Computed values

With PBEsol+DMFT at 600 K, we obtain for rutile-type ruthenia (double counting: following, bands: pbesol, kelvin: 600) a spectral weight on magnetic ions normalised to the total at the poorer edge of the DMFT energy gap, assigned 0 if there is no gap or a broad band sets it of 0.00 %.